{"formula": "magnesium telluride MgTe2", "sg": "Pbca", "case": "temperature: 600, bands: hse06, carriers: holes, doping: 19", "xc": "AMSET without the carriers' screening of phonons (r2SCAN's bands fitted to HSE06's, with spin-orbit coupling)", "mobility of holes at 600 K by AMSET [cm²/(V s)]": 17, "mobility of holes at 600 K by AMSET along the second-best axis [cm²/(V s)]": 17, "share of polar phonons in the pure crystal's scattering of holes at 600 K [%]": 94, "rate at which polar phonons scatter holes in the pure crystal at 600 K [per ps]": 127.8, "mobility with 10¹⁹ holes per cm³ at 600 K by AMSET [cm²/(V s)]": 14, "conductivity with 10¹⁹ holes per cm³ at 600 K by AMSET [S/cm]": 22}